Simulation summary

crystal	method	W_sep [J/m²]	minimum atom–atom distance between film and substrate [Å]	potential step due to the interface dipole [eV]
BeS(110)/KErTe2(10-14) interface	r2SCAN+rVV10	0.541	2.51	0.606